Simulation summary

[Boltzmann equation in r²SCAN+U] CuRhO2 (P63/mmc, hexagonal), temperature: 500: r2SCAN+U BTE lattice thermal conductivity κ_lat at 500 K, averaged over x, y and z = 39.57 W m⁻¹ K⁻¹, κ_lat along the lowest-conductivity axis (T = 500 K, BTE, r²SCAN+U) = 39.33 W m⁻¹ K⁻¹, lattice thermal conductivity anisotropy κ_max/κ_min at 500 K (r2SCAN+U, BTE) = 1.02, mean relative phonon linewidth at 500 K (BTE, r2SCAN+U) = 1.08 %, wave-like tunneling fraction of the lattice thermal conductivity at 500 K from the Boltzmann transport equation with r2SCAN+U = 0.43 %